TiNi2Ir [P4/mmm]; r2SCAN meta-GGA; calculated band gap with spin-orbit coupling: 0.00 eV